{"compound": "Sr₅Au₄Sn", "space_group": "#123", "method": "r²SCAN", "reflectivity (450 nm) [%]": 24, "reflectivity (550 nm) [%]": 48, "reflectivity (633 nm) [%]": 62, "reflectivity (650 nm) [%]": 65}
{"compound": "ScPt2Pb", "space_group": "Cmcm", "method": "MACE-MPA-0 (machine-learned potential)", "remark": "without LO-TO splitting", "highest optical phonon frequency at Γ [cm^-1]": 222}
{"compound": "Bi2MgTe4", "space_group": "R-3m", "system": "electrons", "method": "HSE06 + spin-orbit coupling", "maximum S²σ/τ at 300 K [×10¹⁰ W/(m K² s)]": 3.4, "maximum S²σ/τ at 600 K [×10¹⁰ W/(m K² s)]": 9.8, "maximum S²σ/τ at 900 K [×10¹⁰ W/(m K² s)]": 17}
{"compound": "La₄SiPSe₂", "space_group": "#10", "method": "r²SCAN+rVV10", "C44 [GPa]": 57.1, "C55 [GPa]": 56.6, "C66 [GPa]": 43.2, "C15 [GPa]": -20.7, "C25 [GPa]": 20.8, "C35 [GPa]": 0.3}
{"compound": "BaCoGe", "space_group": "#129", "method": "r²SCAN+rVV10", "Co quadrupolar coupling constant C_Q (absolute value) [MHz]": 12.5, "maximum cobalt nuclear quadrupole resonance (NQR) frequency [MHz]": 2.60, "principal component of the electric field gradient at the germanium site [×10²¹ V/m²]": 4.52, "germanium electric field gradient (EFG) asymmetry parameter": 0.32, "Ge quadrupolar coupling constant C_Q (absolute value) [MHz]": 21.4, "maximum germanium nuclear quadrupole resonance (NQR) frequency [MHz]": 3.54}
{"compound": "KCu₂HfBr₈", "space_group": "#2", "method": "r²SCAN+U+rVV10", "net magnetic moment μ [μB/atom]": 0.00}
{"compound": "SrFePuO₅", "space_group": "#15", "method": "HSE", "size of the largest magnetic moment inside any iron atomic sphere [Bohr magnetons]": 3.79, "size of the largest magnetic moment inside any plutonium atomic sphere [Bohr magnetons]": 2.84, "size of the largest magnetic moment inside any oxygen atomic sphere [Bohr magnetons]": 0.17}
{"compound": "Ir2B3", "space_group": "P63/mmc", "method": "r²SCAN", "5d orbital population per Ir atom (occupied states)": 7.7, "barycentre of the filled part of the Ir 5d band referenced to the Fermi energy [eV]": -4.81, "2p orbital population per B atom (occupied states)": 2.4, "barycentre of the filled part of the B 2p band referenced to the Fermi energy [eV]": -5.96}
{"compound": "LaTcSiN", "space_group": "#129", "method": "r²SCAN", "ε″ (interband, 0.5 eV)": 7.2, "ε″ (interband, 0.75 eV)": 14, "ε″ (interband, 1 eV)": 16, "ε″ (interband, 1.25 eV)": 11, "ε″ (interband, 1.5 eV)": 12, "ε″ (interband, 2 eV)": 12}
{"compound": "ScTa4Ru5", "space_group": "P4/mmm", "method": "r²SCAN", "CIELAB lightness": 76, "CIELAB a*": -1, "CIE b*": -4, "chroma in the CIE L*a*b* colour space": 5}
{"compound": "MgSc₆Se₈", "space_group": "#225", "method": "HSE", "calculated E_gap [eV]": 0.00}
{"compound": "cubic HfN (100)/cubic GaAs (110) junction", "method": "r²SCAN+rVV10", "minimum interfacial distance [Å]": 2.64, "interface dipole potential [eV]": -2.88}
{"compound": "Ba₆Sb₂I₃Cl", "space_group": "#12", "system": "recoil-free γ-ray resonance absorption by antimony-121", "method": "r²SCAN+rVV10", "Sb isomer shift relative to InSb [mm/s]": 1.09, "quadrupole coupling eQV_zz at the Sb site [mm/s]": 1.50, "principal component of the electric field gradient at the antimony site [×10²¹ V/m²]": -3.42, "antimony electric field gradient (EFG) asymmetry parameter": 0.60}
{"compound": "TiNb₃In₂C₂", "space_group": "#156", "method": "r²SCAN", "electronic density of states at the Fermi level N(E_F) [per eV per atom]": 0.32}
{"compound": "NiPd₄Zn₅", "space_group": "#123", "method": "r²SCAN", "partial DOS of Ni 3d states at E_F per eV and Ni atom": 0.51, "partial DOS of Pd 4d states at E_F per eV and Pd atom": 0.19, "partial DOS of Zn 3d states at E_F per eV and Zn atom": 0.007}
{"compound": "LaAgAu4Ga2", "space_group": "R-3m", "method": "r²SCAN", "principal component of the electric field gradient at the lanthanum site [×10²¹ V/m²]": 0.76, "lanthanum electric field gradient (EFG) asymmetry parameter": 0.00, "La quadrupolar coupling constant C_Q (absolute value) [MHz]": 3.79, "maximum lanthanum nuclear quadrupole resonance (NQR) frequency [MHz]": 0.811, "principal component of the electric field gradient at the silver site [×10²¹ V/m²]": 2.57, "silver electric field gradient (EFG) asymmetry parameter": 0.00}
{"compound": "TiPt₈", "space_group": "#139", "method": "r²SCAN", "enthalpy of formation [eV/atom]": -0.49}
{"compound": "MgGaAlTe₂Se₂", "space_group": "#1", "system": "conduction-band electrons", "method": "r²SCAN + spin-orbit coupling", "absolute Seebeck coefficient S(T = 300 K) at doping level N = 1e+18 cm⁻³ [μV K⁻¹]": -392, "absolute Seebeck coefficient S(T = 300 K) at doping level N = 1e+19 cm⁻³ [μV K⁻¹]": -204, "absolute Seebeck coefficient S(T = 300 K) at doping level N = 1e+20 cm⁻³ [μV K⁻¹]": -89, "absolute Seebeck coefficient S(T = 300 K) at doping level N = 1e+21 cm⁻³ [μV K⁻¹]": -37}
{"compound": "Ag₂InGaS₄", "space_group": "#82", "method": "r²SCAN", "centre of gravity of the occupied Ga 4s states with respect to the top of the valence band [eV]": -8.09, "4p orbital population per Ga atom (occupied states)": 1.7, "3p orbital population per S atom (occupied states)": 4.7, "centre of gravity of the occupied S 3p states with respect to the top of the valence band [eV]": -3.01}
{"compound": "LaAg₂Zn", "space_group": "#166", "method": "HSE", "N(E) within ~0.2 eV of E_F [states/eV per atom]": 0.634, "average electron speed at the Fermi level [10⁵ m/s]": 5.386}
{"compound": "C₁₆H₁₆CdO₁₀S", "space_group": "#5", "method": "r²SCAN+rVV10 shifted to the HSE06 gap", "direct absorption edge (α = 1 μm⁻¹) [eV]": 4.60, "calculated E_onset − E_g [eV]": 0.00, "direct absorption edge (α = 10 μm⁻¹) [eV]": 4.60, "absorption coefficient at 589 nm from direct transitions [per μm]": 0.00, "theoretical maximum power conversion efficiency of a 0.5 μm thick solar cell from direct absorption [%]": 0.0}
{"compound": "TiTaO₄", "space_group": "#12", "method": "CHGNet 0.3.0 (machine-learned potential)", "volume [Å³ per atom]": 13.2}
{"compound": "Zr₆ZnAs₂", "space_group": "#189", "method": "r²SCAN", "C11 [GPa]": 221, "C12 [GPa]": 84.7, "C13 [GPa]": 83.2, "C33 [GPa]": 179, "C44 [GPa]": 82.6}
{"compound": "C9H20Br4ClN", "space_group": "I-4", "method": "r²SCAN+rVV10", "formation energy relative to the convex hull [meV atom⁻¹]": 121, "E_coh per atom [eV/atom]": 3.83, "mass per unit volume [g/cm^3]": 2.17}
{"compound": "Ca₆YSe₈", "space_group": "#225", "method": "r²SCAN+rVV10", "ε″ (interband, 3 eV)": 0.04, "ε″ (interband, 5 eV)": 3.6}
{"compound": "Sc₂PdSi₂", "space_group": "#127", "method": "PET-OMAD-S (machine-learned potential)", "second-order elastic constant C44 [GPa]": 88.56, "Voigt-Reuss-Hill Poisson ratio ν_VRH": 0.231, "longitudinal sound speed in the polycrystalline material [km/s]": 6.475, "aggregate shear-wave velocity V_S [km/s]": 3.829, "Debye temperature Θ_D from the average sound velocity [K]": 495.9}
{"compound": "Na₃B₅O₉·H₂O", "space_group": "#29", "method": "r²SCAN", "formation energy relative to the convex hull [meV atom⁻¹]": 0.0, "E_coh per atom [eV/atom]": 5.67, "mass per unit volume [g/cm^3]": 2.52}
{"compound": "In₂SnO₅", "space_group": "#62", "system": "300 K", "method": "r²SCAN", "frequency below which phonons contribute 50% of κ_L in 100 nm grains [cm^-1]": 62, "frequency below which phonons contribute 90% of κ_L in 100 nm grains [cm^-1]": 299}
{"compound": "antiperovskite MgCo₃C", "system": "Li_Mg defect, substitution level 1/8", "method": "HSE03", "N(E) within ~0.4 eV of E_F [states/eV per atom]": 0.217, "spin polarisation of the electronic states near the Fermi level [%]": -65.51, "maximum site-projected spin moment [Bohr magnetons]": 1.963}
{"compound": "CoNi₃Pt₄", "space_group": "#139", "method": "r²SCAN", "volume [Å³ per atom]": 13.2}
{"compound": "C₁₆H₂₂N₂O₄S", "space_group": "#1", "method": "HSE", "calculated E_gap [eV]": 2.52}
{"compound": "Hg3ZnS4", "space_group": "P-43m", "system": "interstitial H", "method": "HSE", "(+1/0) donor level above the valence band [eV]": 1.04, "donor ionization energy (+1/0) [eV]": 0.00}